First-principles data

compound & symmetry & method & remark & result \\
\hline
KEr2CuS4 & Cmcm & r2SCAN shifted to the HSE06 gap & - & long-wavelength index of refraction 2.36; high-frequency dielectric constant 5.56; index of refraction at 589 nm 2.50; long-wavelength birefringence 0.120; refractive-index anisotropy at 589 nm 0.148; direct absorption onset at α = 1 μm⁻¹ 2.36 eV \\
Na$_{2}$Mn$_{3}$PuS$_{6}$ & C2/m & r2SCAN shifted to the HSE06 gap & - & long-wavelength index of refraction 3.02; high-frequency dielectric constant 9.10; index of refraction at 589 nm 2.55; long-wavelength birefringence 0.248; refractive-index anisotropy at 589 nm 0.898; direct absorption onset at α = 1 μm⁻¹ 1.18 eV \\
K$_{2}$MnP$_{2}$O$_{7}$ & P2$_{1}$/c & r2SCAN+U shifted to the HSE06 gap & - & long-wavelength index of refraction 1.61; high-frequency dielectric constant 2.59; index of refraction at 589 nm 1.62; long-wavelength birefringence 0.024; refractive-index anisotropy at 589 nm 0.025; Abbe number (ν$_{d}$) 73 \\
SrGeF$_{6}$ (strontium hexafluorogermanate) & Fm$\bar{3}$m & r2SCAN shifted to the HSE06 gap & - & long-wavelength index of refraction 1.33; high-frequency dielectric constant 1.78; index of refraction at 589 nm 1.34; Abbe number (ν$_{d}$) 110; direct absorption onset at α = 1 μm⁻¹ 9.42 eV; theoretical offset of the absorption onset above the band gap 0.72 eV \\
SbO$_{2}$(OH) & Fdd2 & r2SCAN shifted to the HSE06 gap & - & long-wavelength index of refraction 1.67; high-frequency dielectric constant 2.80; index of refraction at 589 nm 1.70; long-wavelength birefringence 0.019; refractive-index anisotropy at 589 nm 0.021; Abbe number (ν$_{d}$) 33 \\
Cu$_{2}$CoFe$_{3}$(PO$_{4}$)$_{6}$ & R3 & r2SCAN+U shifted to the HSE06 gap & - & long-wavelength index of refraction 2.72; high-frequency dielectric constant 7.38; index of refraction at 589 nm 1.37; long-wavelength birefringence 0.208; refractive-index anisotropy at 589 nm 0.159; direct absorption onset at α = 1 μm⁻¹ 1.10 eV \\
MgCrBO$_{4}$ & Pnma & r2SCAN+U shifted to the HSE06 gap & - & long-wavelength index of refraction 1.84; high-frequency dielectric constant 3.40; index of refraction at 589 nm 1.87; long-wavelength birefringence 0.073; refractive-index anisotropy at 589 nm 0.079; Abbe number (ν$_{d}$) 47 \\
Na$_{4}$Pu$_{3}$SbS$_{8}$ & R$\bar{3}$m & r2SCAN shifted to the HSE06 gap & - & long-wavelength index of refraction 2.37; high-frequency dielectric constant 5.61; index of refraction at 589 nm 2.53; long-wavelength birefringence 0.269; refractive-index anisotropy at 589 nm 0.370; direct absorption onset at α = 1 μm⁻¹ 2.61 eV \\
K$_{2}$BaO$_{2}$ & P$\bar{3}$m1 & r2SCAN+rVV10 shifted to the HSE06 gap & - & long-wavelength index of refraction 1.81; high-frequency dielectric constant 3.26; index of refraction at 589 nm 1.85; long-wavelength birefringence 0.009; refractive-index anisotropy at 589 nm 0.013; Abbe number (ν$_{d}$) 23 \\
Y$_{3}$CuSe$_{6}$ & P2$_{1}$/m & r2SCAN shifted to the HSE06 gap & - & long-wavelength index of refraction 3.33; high-frequency dielectric constant 11.1; long-wavelength birefringence 1.498; refractive-index anisotropy at 589 nm 0.207; direct absorption onset at α = 1 μm⁻¹ 1.56 eV \\
Rb$_{4}$Au$_{6}$S$_{5}$ & P$\bar{6}$2c & r2SCAN+rVV10 shifted to the HSE06 gap & - & long-wavelength index of refraction 2.28; high-frequency dielectric constant 5.18; index of refraction at 589 nm 2.42; long-wavelength birefringence 0.111; refractive-index anisotropy at 589 nm 0.157; direct absorption onset at α = 1 μm⁻¹ 3.02 eV \\
LiEr$_{2}$(SO$_{4}$)$_{2}$F$_{3}$ & Pbcn & r2SCAN shifted to the HSE06 gap & - & long-wavelength index of refraction 1.63; high-frequency dielectric constant 2.66; index of refraction at 589 nm 1.64; long-wavelength birefringence 0.010; refractive-index anisotropy at 589 nm 0.010; Abbe number (ν$_{d}$) 84 \\
CsNpSiS$_{4}$ & P$\bar{1}$ & r2SCAN+rVV10 shifted to the HSE06 gap & - & long-wavelength index of refraction 2.14; high-frequency dielectric constant 4.56; index of refraction at 589 nm 2.21; long-wavelength birefringence 0.093; refractive-index anisotropy at 589 nm 0.120; Abbe number (ν$_{d}$) 18 \\
In$_{2}$USnSe$_{4}$ & P2/m & r2SCAN+rVV10 shifted to the HSE06 gap & - & long-wavelength index of refraction 3.43; high-frequency dielectric constant 11.7; index of refraction at 589 nm 4.53; long-wavelength birefringence 0.034; refractive-index anisotropy at 589 nm 1.177; direct absorption onset at α = 1 μm⁻¹ 1.29 eV \\
ordered BeTe$_{0.5}$S$_{0.5}$ & I$\bar{4}$2d & r2SCAN shifted to the HSE06 gap & - & long-wavelength index of refraction 2.48; high-frequency dielectric constant 6.17; index of refraction at 589 nm 2.59; long-wavelength birefringence 0.010; refractive-index anisotropy at 589 nm 0.013; Abbe number (ν$_{d}$) 19 \\
C$_{8}$H$_{23}$Cl$_{2}$N$_{3}$V & Cc & r2SCAN+rVV10 shifted to the HSE06 gap & - & long-wavelength index of refraction 1.59; high-frequency dielectric constant 2.53; index of refraction at 589 nm 1.61; long-wavelength birefringence 0.112; refractive-index anisotropy at 589 nm 0.123; Abbe number (ν$_{d}$) 48 \\
LiPm$_{2}$OsO$_{6}$ & P2$_{1}$/c & r2SCAN shifted to the HSE06 gap & - & long-wavelength index of refraction 2.21; high-frequency dielectric constant 4.87; index of refraction at 589 nm 2.32; long-wavelength birefringence 0.090; refractive-index anisotropy at 589 nm 0.143; direct absorption onset at α = 1 μm⁻¹ 2.70 eV \\
Sr2NiPaO6 & C2/m & r2SCAN+U shifted to the HSE06 gap & - & long-wavelength index of refraction 2.23; high-frequency dielectric constant 4.99; index of refraction at 589 nm 2.49; long-wavelength birefringence 0.291; refractive-index anisotropy at 589 nm 0.538; direct absorption onset at α = 1 μm⁻¹ 2.07 eV \\
Na$_{3}$GaCr$_{2}$S$_{6}$ & C2/m & r2SCAN shifted to the HSE06 gap & - & long-wavelength index of refraction 2.53; high-frequency dielectric constant 6.39; index of refraction at 589 nm 2.74; long-wavelength birefringence 0.257; refractive-index anisotropy at 589 nm 0.363; Abbe number (ν$_{d}$) 8.0 \\
NaLi$_{2}$Nb$_{3}$N$_{6}$ & C2/m & r2SCAN shifted to the HSE06 gap & - & long-wavelength index of refraction 3.02; high-frequency dielectric constant 9.10; index of refraction at 589 nm 3.65; long-wavelength birefringence 0.759; refractive-index anisotropy at 589 nm 1.321; direct absorption onset at α = 1 μm⁻¹ 2.18 eV \\
Li$_{3}$Al$_{2}$RhO$_{6}$ & C2/m & r2SCAN shifted to the HSE06 gap & - & long-wavelength index of refraction 1.91; high-frequency dielectric constant 3.64; index of refraction at 589 nm 1.94; long-wavelength birefringence 0.116; refractive-index anisotropy at 589 nm 0.127; Abbe number (ν$_{d}$) 40 \\
Ba$_{3}$ScIrO$_{6}$ & R$\bar{3}$c & r2SCAN shifted to the HSE06 gap & - & long-wavelength index of refraction 2.16; high-frequency dielectric constant 4.66; index of refraction at 589 nm 2.23; long-wavelength birefringence 0.138; refractive-index anisotropy at 589 nm 0.169; Abbe number (ν$_{d}$) 22 \\
Ba2DyTaO6 & Fm-3m & r2SCAN shifted to the HSE06 gap & 4f levels left out & long-wavelength index of refraction 2.01; high-frequency dielectric constant 4.04; index of refraction at 589 nm 2.05; Abbe number (ν$_{d}$) 37; direct absorption onset at α = 1 μm⁻¹ 5.17 eV; theoretical offset of the absorption onset above the band gap 0.20 eV \\
FeScIn$_{2}$O$_{6}$ & R3 & r2SCAN+U shifted to the HSE06 gap & - & long-wavelength index of refraction 2.06; high-frequency dielectric constant 4.26; index of refraction at 589 nm 2.12; long-wavelength birefringence 0.062; refractive-index anisotropy at 589 nm 0.068; Abbe number (ν$_{d}$) 25 \\
Ba$_{3}$Fe$_{2}$TeO$_{9}$ & P6$_{3}$mc & r2SCAN+U shifted to the HSE06 gap & - & long-wavelength index of refraction 2.05; high-frequency dielectric constant 4.22; index of refraction at 589 nm 2.12; long-wavelength birefringence 0.027; refractive-index anisotropy at 589 nm 0.035; Abbe number (ν$_{d}$) 23 \\
Sc$_{4}$V$_{2}$O$_{9}$ & P$\bar{3}$c1 & r2SCAN+U shifted to the HSE06 gap & - & long-wavelength index of refraction 2.06; high-frequency dielectric constant 4.25; index of refraction at 589 nm 2.11; long-wavelength birefringence 0.058; refractive-index anisotropy at 589 nm 0.063; Abbe number (ν$_{d}$) 28 \\
BiCuO$_{3}$ & Pnma & r2SCAN shifted to the HSE06 gap & - & long-wavelength index of refraction 2.72; high-frequency dielectric constant 7.40; index of refraction at 589 nm 3.14; long-wavelength birefringence 0.300; refractive-index anisotropy at 589 nm 0.647; direct absorption onset at α = 1 μm⁻¹ 1.65 eV \\
La2CuAlSe5 & Cmc21 & r2SCAN shifted to the HSE06 gap & - & long-wavelength index of refraction 2.83; high-frequency dielectric constant 8.00; index of refraction at 589 nm 3.25; long-wavelength birefringence 0.034; refractive-index anisotropy at 589 nm 0.203; direct absorption onset at α = 1 μm⁻¹ 1.96 eV \\
Ba2SnS4 & Ama2 & r2SCAN+rVV10 shifted to the HSE06 gap & - & long-wavelength index of refraction 2.20; high-frequency dielectric constant 4.85; index of refraction at 589 nm 2.31; long-wavelength birefringence 0.065; refractive-index anisotropy at 589 nm 0.077; Abbe number (ν$_{d}$) 15 \\
Ca2HfO4 & Pbam & r2SCAN shifted to the HSE06 gap & - & long-wavelength index of refraction 1.90; high-frequency dielectric constant 3.59; index of refraction at 589 nm 1.92; long-wavelength birefringence 0.040; refractive-index anisotropy at 589 nm 0.043; Abbe number (ν$_{d}$) 47 \\
K$_{2}$BaBiH & P4/mmm & r2SCAN shifted to the HSE06 gap + spin-orbit coupling & - & long-wavelength index of refraction 2.86; high-frequency dielectric constant 8.19; index of refraction at 589 nm 3.19; long-wavelength birefringence 0.527; refractive-index anisotropy at 589 nm 0.292; direct absorption onset at α = 1 μm⁻¹ 0.69 eV \\
Mg(H$_{2}$SO$_{4}$)$_{2}$(HSO$_{4}$)$_{2}$ & P2$_{1}$/c & r2SCAN+rVV10 shifted to the HSE06 gap & - & long-wavelength index of refraction 1.55; high-frequency dielectric constant 2.40; index of refraction at 589 nm 1.56; long-wavelength birefringence 0.057; refractive-index anisotropy at 589 nm 0.059; Abbe number (ν$_{d}$) 91 \\